Computed values

formula & functional & remark & AF thermal conductivity at room temperature [W/(m·K)] & thermal diffusivity α at room temperature [mm²/s] \\
\hline
a-Se$_{83}$Ga$_{17}$ & r2SCAN+rVV10 & a learned potential made the glass; this method failed its lab check; its conductivities tend to be low & 0.145 & 0.106 \\